Q: What does Boltzmann equation in r2SCAN+rVV10, with Cu's mass set to 107.9 give for kesterite Cu2ZnSiTe4 (temperature: 300, mass of: Cu, mass: 107.9)?
A: The r2SCAN Boltzmann-transport lattice thermal conductivity κ_lat at 300 K, averaged over x, y and z, with the mass of one element artificially changed is 5.76 W/m·K, the lattice thermal conductivity along the most conductive direction at 300 K (BTE, r2SCAN, atomic mass of one element changed) is 5.78 W/m·K, the smallest principal component of the lattice thermal conductivity tensor at 300 K from the Boltzmann transport equation with r²SCAN and a modified mass for one element is 5.74 W/m·K, the ratio of κph along the most conductive direction to that along the least conductive at 300 K with one element assigned a different mass (Boltzmann transport, r²SCAN meta-GGA) is 1.01, the direction-averaged κL at 300 K without isotope scattering (r2SCAN phonon BTE, modified atomic mass for one element) is 5.84 W/m·K and the mean relative phonon linewidth at 300 K (BTE, r2SCAN, one element's mass changed) is 1.41 %.

Task: estimate the Boltzmann equation in r2SCAN+rVV10, with Sb's mass set to 74.9 result for BaCaMgSb2 (Cmc21) (temperature: 300, mass of: Sb, mass: 74.9).
Answer: r2SCAN Boltzmann-transport lattice thermal conductivity κ_lat at 300 K, averaged over x, y and z, with the mass of one element artificially changed 2.04 W/m·K, lattice thermal conductivity along the most conductive direction at 300 K (BTE, r2SCAN, atomic mass of one element changed) 2.55 W/m·K, smallest principal component of the lattice thermal conductivity tensor at 300 K from the Boltzmann transport equation with r²SCAN and a modified mass for one element 1.77 W/m·K, ratio of κph along the most conductive direction to that along the least conductive at 300 K with one element assigned a different mass (Boltzmann transport, r²SCAN meta-GGA) 1.43, direction-averaged κL at 300 K without isotope scattering (r2SCAN phonon BTE, modified atomic mass for one element) 2.06 W/m·K and mean relative phonon linewidth at 300 K (BTE, r2SCAN, one element's mass changed) 1.46 %